Simulation summary

1. Na5CaBr7 [No. 63]: r2SCAN+rVV10 phonon cut-off frequency ν_max 232 1/cm, frequency of the uppermost LO branch as q → 0 232 1/cm, average phonon frequency ⟨ω⟩ 119 1/cm, Debye temperature ΘD based on the mean phonon frequency ⟨ω⟩ 228 K, largest gap in the phonon spectrum 0 1/cm, ZPE 22.1 meV atom⁻¹
2. NaZnP [No. 129]: r2SCAN+SOC (remark: The undoped crystal's own electrons and holes change the coefficient by 10 μV/K or more up to 10¹⁸ per cm³ at 900 K, and the second set's often at heavier doping and lower temperature too. Those values hang on the gap, and on giving electrons and holes the same relaxation time. r2SCAN usually makes a gap too narrow. HSE06 gives these bands a gap of 1.75 eV) intrinsic Seebeck coefficient at 600 K -264 μV/K, intrinsic Seebeck coefficient at 900 K -157 μV/K
3. PdTeIBr [P-1]: r2SCAN+rVV10 ⟨q_Bader⟩(Pd) -0.03 e, ⟨q_Bader⟩(Te) 0.58 e, ⟨q_Bader⟩(I) -0.15 e, ⟨q_Bader⟩(Br) -0.39 e
4. LaCrS3 [No. 62], (010) surface, t_film = 3.8 Å: HSE06 hybrid DFT largest local spin magnetic moment μ_spin 2.867 μ_B
5. PrMgSi2 [I41/amd]: r2SCAN meta-GGA plasma frequency 3.12 eV, square root of the mean-square Fermi velocity 6.22 ×10⁵ m/s, product of electrical resistivity ρ and carrier mean free path λ 33.7 ×10⁻¹⁶ Ω m², ħω_p,min 2.02 eV, maximum plasma frequency 3.54 eV, ρλ along the most favorable axis 27.6 ×10⁻¹⁶ Ω m²
6. Mg2PdO4 [No. 65]: r2SCAN meta-GGA shear modulus μ 79.2 GPa, E-modulus 196 GPa, transverse contraction ratio 0.24, theoretical density 4.80 g/cm³, incompressibility K 121 GPa, universal anisotropy index A^U 0.33
7. Cu2HfTe2S [No. 12], Hf vacancy defect, in the growth regime where the defect forms most readily: r2SCAN with HSE06 band edges (remark: further charges may be stable) E_f(q = -2, EF = E_VBM) 2.54 eV, E_f(q = -3, EF = E_VBM) 3.08 eV, E_f(q = -4, EF = E_VBM) 4.13 eV
8. LiSrBi [Pnma], temperature: 600, bands: hse06, carriers: electrons, doping: 19: strained cells' stresses (r2SCAN) P-wave modulus (AMSET input) 65 GPa
9. MnScO3 [P63cm], at 300 K: r2SCAN+U wavenumber below which modes carry 50% of the heat in a polycrystal with 100 nm grains 110 1/cm, wavenumber below which modes carry 90% of the heat in a polycrystal with 100 nm grains 253 1/cm
10. Cs2Hg3ZnF12 [No. 166]: r2SCAN meta-GGA absolute local spin moment on Hg including SOC 0.15 μ_B
11. MgCoCl4·8H2O [No. 2]: HSE06 hybrid DFT max. abs. magnetic moment per Co atom (within atomic spheres) 2.59 μ_B
12. Ga2Se5 [No. 87]: r2SCAN+SOC relaxation-time-normalized electrical conductivity of the undoped crystal parallel to the a axis at 900 K 0.00028 ×10¹⁸ per Ω m s, σcc/τ at zero doping and T = 900 K 0.00012 ×10¹⁸ per Ω m s